| Formula | Space group | Case | Theory | Remark | Result |
|---|---|---|---|---|---|
| orthorhombic Bi3AlO6 | Cmc21 | - | r2SCAN | - | mean atomic volume 15 Å^3/atom |
| hexagonal Lu2Ni12As7 | P-6 | - | r2SCAN | - | average Bader volume of Lu 13.9 Å3; average Bader volume of Ni 11.5 Å3; average Bader volume of As 16.4 Å3 |
| monoclinic K2TbTmTe4 | P2/m | - | r2SCAN+rVV10 | - | mean atomic volume 35 Å^3/atom |
| tetragonal NiAu3 | P4/mmm | - | r2SCAN | - | average Bader volume of Ni 10.5 Å3; average Bader volume of Au 17.5 Å3 |
| monoclinic ordered Na0.4K0.6Br | C2/m | - | PBEsol | - | lowest zone-center optical phonon frequency (negative if imaginary) 42.59 cm^-1; ⟨ε∞⟩ 2.749; static refractive index n(0) averaged over directions 1.658 |
| monoclinic Na2MnNpTe4 | P2/m | - | r2SCAN+rVV10 | - | product of resistivity and electron mean free path along the least favourable axis 163 ×10⁻¹⁶ Ω m²; degree of spin polarization of the current 100 % |
| Pm-3m LaPd3(100) on Pbam PbZrO3(001) | - | - | r2SCAN+rVV10 with HSE06 band edges | this method failed a lab check: a barrier's change between two metals on one substrate | Schottky barrier to the conduction band 0.10 eV; Schottky barrier to the valence band 3.43 eV |
| hexagonal Ca3Pd2Ga3Ge | P-62m | - | r2SCAN | - | E_f -0.6 eV atom⁻¹ |
| Fr2YInCl6 | Fm-3m | - | r2SCAN+rVV10 | - | energy above the convex hull 38 meV per atom; ρ 4.06 g/cm^3; formation energy per atom including spin-orbit coupling -2.231 eV atom⁻¹ |
| monoclinic FeMnSe3 | P21/m | - | r2SCAN | - | density of electronic states g(E) within roughly 0.2 eV on either side of the Fermi level 0.346 states/eV per atom; spin polarisation near the Fermi level 63.85 %; highest spin moment of any atom 3.464 Bohr magnetons |
| tetragonal Tl2VCl5 | P4/mmm | - | HSE06 | - | magnitude of the largest V magnetic moment within atomic spheres 1.74 Bohr magnetons |
| Si2.25Fe0.75N4 | P63/m | configurationally random alloy | r2SCAN | - | E_f -0.8 eV atom⁻¹ |